Simulation summary

Crystal, Space group, Functional, Lowest optical phonon at the zone centre (negative if imaginary) [cm⁻¹], Mean linear thermal expansion coefficient at 300 K [10⁻⁶/K], Mean Grüneisen parameter at 300 K, Heat capacity at constant pressure at 300 K [J/(mol K)], Entropy at 298.15 K [J/(mol K)]
Heusler TiCu2In, Fm-3m, PBEsol, 137.4, 13.14, 1.960, 98.32, 142.16